At the revTPSS level, PbO (Fm-3m, no. 225) shows a unit-cell volume (8 atoms) of 137.6 Å³.